{"formula": "hexagonal Sc₆ZnP₂", "sg": "#189", "xc": "r²SCAN", "total magnetic moment [μB/formula unit]": 6.17}
{"formula": "orthorhombic TbMn₄Si₂", "sg": "#65", "xc": "r²SCAN", "remark": "4f moments left out", "total magnetic moment [μB/formula unit]": 0.00}
{"formula": "hexagonal AlMoO₃", "sg": "#187", "xc": "r2SCAN+U", "total magnetic moment [μB/formula unit]": 0.00}
{"formula": "NiTi3N4", "sg": "P21/m", "xc": "r²SCAN", "remark": "the magnetic order is undecided", "total magnetic moment [μB/formula unit]": 0.00}
{"formula": "HfMoO4", "sg": "P2/c", "xc": "r2SCAN+U", "total magnetic moment [μB/formula unit]": 0.00}
{"formula": "CaSn2(OH)6", "sg": "R-3", "xc": "r²SCAN", "total magnetic moment [μB/formula unit]": 0.00}
{"formula": "BiRuFe2O6", "sg": "R3", "xc": "AM05", "remark": "another spin order may be lower", "total magnetic moment [μB/formula unit]": 0.99}
{"formula": "hexagonal CsGdO₂", "sg": "#194", "xc": "GGA-PBEsol", "remark": "other calculations of this phase find no net moment", "total magnetic moment [μB/formula unit]": 7.0}
{"formula": "tetragonal GaSi₂C₄P", "sg": "#121", "xc": "r²SCAN", "total magnetic moment [μB/formula unit]": 0.00}
{"formula": "tetragonal Ta₉Os₅Rh₂", "sg": "#139", "xc": "GGA-PBE", "total magnetic moment [μB/formula unit]": 0.00}
{"formula": "CrF4", "sg": "P21/c", "xc": "r2SCAN+U+rVV10", "total magnetic moment [μB/formula unit]": 2.0}
{"formula": "Cr₂GaN MAX phase", "xc": "HSE", "remark": "other calculations of this phase find no net moment", "total magnetic moment [μB/formula unit]": 5.68}
{"formula": "hexagonal Ba₃CrS₅", "sg": "#193", "xc": "GGA-PBE", "total magnetic moment [μB/formula unit]": 0.00}
{"formula": "orthorhombic CuAsTe", "sg": "#62", "xc": "HSE", "total magnetic moment [μB/formula unit]": 0.00}
{"formula": "orthorhombic CsK₂Pd₄Sn₂", "sg": "#42", "xc": "GGA-PBEsol", "total magnetic moment [μB/formula unit]": 0.00}
{"formula": "monoclinic Li₁₀Lu₁₀O₁₉", "sg": "#5", "xc": "r²SCAN", "total magnetic moment [μB/formula unit]": 0.00}